{"compound": "MgPt9Ga2", "space_group": "P4/mmm", "method": "DFT-r2SCAN", "energy above the convex hull [meV/atom]": 14, "cohesive energy per atom [eV/atom]": 5.39, "DOS at the Fermi level [per eV per atom]": 0.72, "unrenormalized Sommerfeld coefficient γ_0 [mJ/(mol K²)]": 20.3, "crystal density [g cm⁻³]": 17.71, "DFT+SOC formation energy [eV/atom]": -0.482}
{"compound": "LaSc4Al5", "space_group": "P4/mmm", "method": "DFT-r2SCAN", "energy above the convex hull [meV/atom]": 34, "cohesive energy per atom [eV/atom]": 4.24, "DOS at the Fermi level [per eV per atom]": 0.43, "unrenormalized Sommerfeld coefficient γ_0 [mJ/(mol K²)]": 10.2, "crystal density [g cm⁻³]": 3.63}